B2 AlIr [Pm-3m], Pt(Al) defect, sublattice concentration 1/16; optB88-vdW (remark: doubtful: it includes the strain energy of another functional's geometry); substitution energy: 2.68 eV
In5Ti2 [P4/mbm], Tl(In) defect (site 1 of 2), sublattice concentration 1/20; r2SCAN+SOC (remark: doubtful: it includes the strain energy of another functional's geometry); substitution energy: 0.46 eV
Ca2O7Ru2 [I41/amd], In(Ru) defect, sublattice concentration 1/8; r2SCAN; substitution energy: 0.39 eV
cinnabar-type HgSe, Ge(Se) defect, sublattice concentration 1/12; vdW-DF (remark: doubtful: it includes the strain energy of another functional's geometry); substitution energy: 1.72 eV
Ga2AsSb [Pmn21], Si substituting for Ga (next to 1 As and 3 Sb), 1 in 16; PET-OMat-S+D3(BJ) (machine-learned potential); substitution energy: 0.84 eV
Ba2AgIn3Sn4 [C222], Al substituting for Sn (site 1 of 3), 1 in 12; PET-MAD-S 1.6 (machine-learned potential); substitution energy: 0.12 eV
TiAl3-type Pd3Ta, Mn(Pd) defect (site 1 of 2), sublattice concentration 1/27; PBEsol; substitution energy: 1.05 eV
Al5Rh2 [P63/mmc], Pd(Al) defect (next to 8 Al and 4 Rh), sublattice concentration 1/20; r2SCAN; substitution energy: 0.19 eV
La2OS2 [Ibam], As(O) defect, sublattice concentration 1/6; PBEsol; substitution energy: 6.76 eV
Fe5MnPdPt [Amm2], Ir(Pt) defect, sublattice concentration 1/4; PBEsol; substitution energy: 0.30 eV
As4GeRh10 [C2/m], Ag(Rh) defect (site 4 of 5), sublattice concentration 1/30; MS-B86bl (remark: doubtful: it includes the strain energy of another functional's geometry); substitution energy: 0.77 eV
PtPd4Bi [C2/m], Pb substituting for Bi, 1 in 6; PBEsol; substitution energy: 0.01 eV
N2SZr3 [P63/mmc], C(S) defect, sublattice concentration 1/6; LDA (remark: doubtful: it includes the strain energy of another functional's geometry); substitution energy: 3.31 eV
Al3Sr2Zn [Cm], La(Sr) defect (site 2 of 2), sublattice concentration 1/8; HSE06; substitution energy: -0.88 eV
Ca2GdO3 [C2/m], Ta(Ca) defect, sublattice concentration 1/8; PBEsol; substitution energy: 3.57 eV
FIrS [R3m], Sb(S) defect, sublattice concentration 1/16; rVV10; substitution energy: 1.40 eV
Co8RhTa3 [P2/m], vanadium-on-tantalum substitution (next to 12 Co), sublattice concentration 1/6; PBEsol; substitution energy: 0.47 eV
La2MnIr4As3 [C222], Pb substituting for As (4-fold site), 1 in 9; MS1 (remark: not the ground state; doubtful: it includes the strain energy of another functional's geometry); substitution energy: 1.77 eV
Co3V [Pm-3m], As(V) defect, sublattice concentration 1/8; PBEsol; substitution energy: 0.59 eV
BMgPdRh2 [P2/m], Li(Pd) defect, sublattice concentration 1/6; r2SCAN+SOC (remark: doubtful: it includes the strain energy of another functional's geometry); substitution energy: -0.02 eV
AlLa2O6Y [R-3], Lu(Y) defect, sublattice concentration 1/4; SevenNet-l3i5+D3(BJ) (machine-learned potential); substitution energy: -0.72 eV
rock-salt TiC [Fm-3m], Cu substituting for Ti, 1 in 16; HSE06; substitution energy: 7.01 eV
O4Ti3 [I4/mmm], S(O) defect (4-fold site), sublattice concentration 1/20; HSE06; substitution energy: 4.06 eV
Ge2Se10Sn3 [P-3m1], In(Sn) defect (site 2 of 2), sublattice concentration 1/9; rVV10; substitution energy: 0.08 eV